S4Sc2Zr (space group P4/mmm, #123) was studied in DFT (r2SCAN), where its conventional cell volume (7 atoms) equals 137.3 Å³. Co2Fe3Ga (space group P4mm, #99) was studied in DFT (r2SCAN), where its conventional cell volume equals 139.6 Å³ and its number of atoms in the cell equals 12. Within r²SCAN+D3(BJ)-ATM, CuO3V (space group Cmcm, #63) is found to have a conventional cell volume (Z = 4) of 274.8 Å³. Within DFT (r2SCAN), C2Ca2O6 (space group C2/m, #12) is found to have a conventional cell volume (Z = 2) of 242.8 Å³. C4Si2VW (space group P3m1, #156) was studied in DFT (r2SCAN), where its conventional cell volume equals 89.12 Å³ and its number of formula units Z equals 1. Within DFT (r2SCAN), YNbO4 (space group F-43m) is found to have a conventional cell volume of 770.9 Å³ and a number of atoms in the cell of 24. NbTaZn6 (space group P4/mmm, #123) was studied in r²SCAN+rVV10, where its conventional cell volume (8 atoms) equals 116.8 Å³ and its volume per atom equals 14.59 Å³. Within rev-vdW-DF2, HfS6SnZr (space group P3m1, #156) is found to have a conventional cell volume of 196.5 Å³ and a number of formula units Z of 1.